Simulation summary

| formula | symmetry | system | method | remark | result | measured |
|---|---|---|---|---|---|---|
| CdInBr3 | Pnma, no. 62 | with the lattice vectors of MgInBr3 | r2SCAN+rVV10 | - | conduction-band effective mass 0.55 m₀ | - |
| Bi23CmSe30S6 | Cm, no. 8 | - | DFT-HSE06 | - | calculated band gap 0.7 eV | - |
| CdZnSe2 | P-4m2 | In on Cd's site | DD-RSH-CAM | - | (+/0) charge transition level above the VBM 2.37 eV; (+/0) charge transition level below the CBM 0.02 eV | - |
| ZrCu2P2 | Cmcm | - | DFT-r2SCAN | metallic, and in good metals electrons carry most of the heat | B/G ratio 2.00; longitudinal elastic wave velocity (vl) 6.17 km/s; vt 3.38 km/s; average speed of sound 3.76 km/s; θD 462 K; minimum lattice contribution to the thermal conductivity 1.2 W/m·K | - |
| Zr2AuGa3 | Fmmm, no. 69 | - | DFT-r2SCAN | - | mean Bader atomic volume of zirconium 15.3 Å^3; mean Bader atomic volume of gold 23.3 Å^3; mean Bader atomic volume of gallium 17.8 Å^3 | - |
| (010)-oriented Sc3ZrP4 surface | Cmmm, no. 65 | - | RPBE | on the ScP side of (010), O next to Sc, H to P and Sc | activation barrier Ea for dissociating gaseous H2O on the surface, calculated with the RPBE functional 0.36 eV; ΔE‡(H2O* dissociation, RPBE) 0.80 eV; RPBE energy of the H2O dissociation transition state relative to the gas-phase molecule and clean surface 0.36 eV | - |
| Ge2Sn4SiC | Amm2, no. 38 | +1.6% [100] uniaxial strain, lateral dimensions fixed | PET-MAD-S 1.6 (machine-learned potential) | without LO-TO splitting | highest-frequency Γ mode without LO–TO splitting 515 cm⁻¹ | - |
| chalcopyrite LiGaTe2 | I-42d, no. 122 | - | r2SCAN+rVV10 | - | phonon free energy at 50 K 30 meV atom⁻¹; phonon free energy at 100 K 24 meV atom⁻¹; phonon free energy at 200 K 1 meV atom⁻¹; phonon free energy at 298 K -33 meV atom⁻¹; phonon free energy at 600 K -179 meV atom⁻¹; phonon free energy at 1000 K -432 meV atom⁻¹ | - |
| a-GeTeSe (atomic ratio Ge:Te:Se = 36:35:29) | - | - | r2SCAN+rVV10 | a learned potential made the glass; this method failed its lab check; its conductivities tend to be low | Allen–Feldman thermal conductivity κAF at T = 100 K 0.130 W/m·K; Allen–Feldman thermal conductivity κAF at T = 150 K 0.136 W/m·K; Allen–Feldman thermal conductivity κAF at T = 200 K 0.139 W/m·K; Allen–Feldman thermal conductivity κAF at T = 250 K 0.140 W/m·K; Allen–Feldman thermal conductivity κAF at T = 400 K 0.142 W/m·K; Allen–Feldman thermal conductivity κAF at T = 500 K 0.142 W/m·K | - |
| Zr2TiPt9 | P-3m1, no. 164 | - | MACE-MPA-0 (machine-learned potential) | - | ΔEf -1.0 eV per atom | - |
| Ca2CrTaO6 | P2_1/c, no. 14 | - | r2SCAN+U | - | phonon free energy at 50 K 66 meV atom⁻¹; phonon free energy at 100 K 65 meV atom⁻¹; phonon free energy at 200 K 57 meV atom⁻¹; phonon free energy at 298 K 42 meV atom⁻¹; phonon free energy at 600 K -42 meV atom⁻¹; phonon free energy at 1000 K -208 meV atom⁻¹ | - |
| Sc2PbSnO6 | R3, no. 146 | ε_biax = +2% in the (0001) plane | DFT-PBEsol | without LO-TO splitting | highest-frequency Γ mode without LO–TO splitting 627 cm⁻¹ | - |
| Sc6Ni2Al | Immm, no. 71 | - | DFT-r2SCAN | - | average Bader charge of Sc 1.12 e; average Bader charge of Ni -2.18 e; average Bader charge of Al -2.37 e | - |
| Y2MgVO6 | P2_1/c, no. 14 | - | DFT-HSE06 | - | largest absolute integrated magnetization in any V atomic sphere 0.77 μB | - |
| La2Pd2Si3 | Cmcm | - | DFT-r2SCAN | - | unscreened intraband plasma energy 2.27 eV; smallest eigenvalue of the unscreened plasma frequency tensor 1.80 eV; lowest-energy plasmon 14.25 eV; solar absorptivity of the opaque material 48 %; light transmittance τv of a 10 nm layer 25 %; hyperbolic bandwidth 0.00 eV | - |
| BaMn23F48 | P1, no. 1 | - | r2SCAN+U | - | magnetization M 0.1 μB/atom | - |
| FeNi5P | P4/mmm | - | DFT-r2SCAN | - | theoretical density 8.05 g/cc; decomposition energy ΔEd (compound minus competing phases) 10 meV atom⁻¹; cohesive energy 4.77 eV per atom; D(EF) 0.24 per eV per atom | - |
| Bi3O4Cl | P2/c, no. 13 | - | DFT-HSE06 | - | calculated smallest direct band-gap energy Eg,dir 3.59 eV; calculated E_gap with SO coupling 3.27 eV | Bi3O4Cl (phase not stated): band gap = 2.8 eV |
| Ba5Hf4S13 | I4/mmm, no. 139 | lead-on-barium substitution (Pb_Ba) (site 2 of 3), 1 out of 10 | PET-OMat-S (machine-learned potential) | - | substitution energy 4.1 eV | - |
| TaTiSi2 | Pmc2_1, no. 26 | superlattice, 2/2 stacking | DFT-HSE06 | - | calculated band gap 0.0 eV | - |
| C10H24Cu2N4O8 | P-1, no. 2 | - | TPSS | not the ground state; doubtful | hole eff. mass (directional harmonic avg.) 4.423 m₀ | - |
| monolayer HfSe2 stacked on monolayer MoSe2 | - | - | r2SCAN+rVV10 | - | binding energy per unit area 15.4 meV Å⁻²; interlayer spacing 3.53 Å; interface dipole Δ 0.0369 eV | - |
| cuprostibite (Cu2Sb) | - | - | DFT-r2SCAN | - | unscreened intraband plasma energy 6.53 eV; smallest eigenvalue of the unscreened plasma frequency tensor 5.71 eV; lowest-energy plasmon 15.34 eV; solar absorptivity of the opaque material 36 %; light transmittance τv of a 10 nm layer 23 %; hyperbolic bandwidth 0.00 eV | - |
| AsS | C2/m, no. 12 | - | r2SCAN+rVV10 | - | As–S nearest-neighbor distance 2.28 Å | - |